Simulation summary

Ni2MnGa in I4/mmm
functional: GGA-PBEsol
EPC constant λ for minority-spin electrons: 0.12
transport e-ph coupling strength of minority-spin electrons: 0.14

orthorhombic Nb14Ba4O23 in No. 65
functional: GGA-PBEsol
λ_ep: 0.33
percentage of the electron-phonon coupling constant λ from the three lowest branches: 5 %
critical temperature for superconductivity: 0.00 K
T_c^aniso: 0.21 K
phonon-enhanced Sommerfeld coefficient: 22 mJ/(K² mol of formula units)
D(E_F) including both spins: 0.17 per eV per atom

tetragonal Rh2KAs2 in No. 139
functional: r²SCAN
λ_ep: 0.25
percentage of the electron-phonon coupling constant λ from the three lowest branches: 31 %
critical temperature for superconductivity: 0.00 K
T_c^aniso: 0.00 K
phonon-enhanced Sommerfeld coefficient: 4.3 mJ/(K² mol of formula units)
D(E_F) including both spins: 0.29 per eV per atom

rhombohedral ZnPt3Ca2 in No. 166
functional: r²SCAN
λ_ep: 0.20
percentage of the electron-phonon coupling constant λ from the three lowest branches: 34 %
critical temperature for superconductivity: 0.00 K
T_c^aniso: 0.00 K
phonon-enhanced Sommerfeld coefficient: 5.0 mJ/(K² mol of formula units)
D(E_F) including both spins: 0.29 per eV per atom

tetragonal InTa2Ti2 in No. 139
functional: r²SCAN
λ_ep: 0.53
percentage of the electron-phonon coupling constant λ from the three lowest branches: 32 %
critical temperature for superconductivity: 1.5 K
T_c^aniso: 1.7 K
McMillan T_c: 1.6 K
Allen–Dynes T_c: 1.7 K

Rh2B in Pnma
functional: r²SCAN
λ_ep: 0.56
percentage of the electron-phonon coupling constant λ from the three lowest branches: 28 %
critical temperature for superconductivity: 1.9 K
T_c^aniso: 2.0 K
McMillan T_c: 2.2 K
Allen–Dynes T_c: 2.3 K

NdPdGa in Pnma
functional: r²SCAN
λ_ep: 0.65
percentage of the electron-phonon coupling constant λ from the three lowest branches: 33 %
critical temperature for superconductivity with the 4f electrons treated as nonmagnetic: 2.0 K
T_c (anisotropic gap, no 4f moments): 2.0 K
McMillan superconducting critical temperature in the absence of 4f moments: 2.2 K
superconducting T_c^AD with 4f magnetism ignored: 2.3 K

cubic neptunium phosphide (NpP) in No. 225
functional: GGA-PBEsol
EPC constant λ for minority-spin electrons: 0.19
transport e-ph coupling strength of minority-spin electrons: 0.20

tetragonal CuZr2Sb3 in No. 115
functional: r²SCAN
λ_ep: 0.37
percentage of the electron-phonon coupling constant λ from the three lowest branches: 31 %
critical temperature for superconductivity: 0.13 K
T_c^aniso: 0.12 K
McMillan T_c: 0.15 K
Allen–Dynes T_c: 0.15 K

hexagonal Ru3TbB2 in No. 191
functional: r²SCAN
λ_ep: 0.68
percentage of the electron-phonon coupling constant λ from the three lowest branches: 44 %
critical temperature for superconductivity with the 4f electrons treated as nonmagnetic: 3.2 K
T_c (anisotropic gap, no 4f moments): 4.8 K
McMillan superconducting critical temperature in the absence of 4f moments: 3.8 K
superconducting T_c^AD with 4f magnetism ignored: 3.9 K

cubic NiFe15 in No. 221
functional: GGA-PBEsol
EPC constant λ for minority-spin electrons: 0.36
transport e-ph coupling strength of minority-spin electrons: 0.43

tetragonal RhNdSi3 in No. 107
functional: r²SCAN
λ_ep: 0.51
percentage of the electron-phonon coupling constant λ from the three lowest branches: 21 %
critical temperature for superconductivity with the 4f electrons treated as nonmagnetic: 1.7 K
T_c (anisotropic gap, no 4f moments): 1.9 K
McMillan superconducting critical temperature in the absence of 4f moments: 2.0 K
superconducting T_c^AD with 4f magnetism ignored: 2.0 K